DFT results

| formula | symmetry | method | result |
|---|---|---|---|
| Fe2Ni3Ir2 | C2/m, no. 12 | r²SCAN | states at Fermi level with spin-orbit coupling 0.88 per eV per atom; cohesive energy with spin-orbit coupling 5.16 eV/atom |
| CoRuSi | P4/nmm | r²SCAN | reflectance (450 nm) 48 %; reflectance (550 nm) 51 %; reflectance (633 nm) 53 %; reflectance (650 nm) 53 % |
| Zn2In2Ga | P4/mbm, no. 127 | r²SCAN | formation energy 0.1 eV/atom |
| CsKS3 | Cmc2_1, no. 36 | r²SCAN+rVV10 | mean Bader charge (Cs) 0.79 e; mean Bader charge (K) 0.83 e; mean Bader charge (S) -0.54 e |